Calculated properties

With r²SCAN+rVV10, we obtain for MnTh₂Se₅ (space group C2/c) a distance to the next valence band of its spin of 0.34 eV.
With r2SCAN meta-GGA, we obtain for SnV4S8 (space group F-43m) a distance to the next valence band of its spin of 0.00 eV.